Computed values

formula	space group	method	result
Cu₉Mg₂Sr	#194	DFT (r2SCAN)	plasma frequency 4.71 eV; rms Fermi velocity 5.96 ×10⁵ m/s; resistivity times mean free path 14.7 ×10⁻¹⁶ Ω m²; lowest plasma frequency 3.68 eV; highest plasma frequency 6.29 eV; resistivity times mean free path along best axis 9.38 ×10⁻¹⁶ Ω m²
MgC₂	#12	DFT (r2SCAN)	lowest optical phonon at the zone centre (negative if imaginary) 153.0 cm⁻¹
NbSr₂O₄	#139	hybrid DFT (HSE06)	lowest optical phonon at the zone centre (negative if imaginary) 90.06 cm⁻¹
RbTlHgTe2	P2/c	r2SCAN+rVV10	energy above hull 61 meV/atom; cohesive energy 2.32 eV/atom; density 6.51 g/cm³; formation energy with spin-orbit coupling -0.526 eV/atom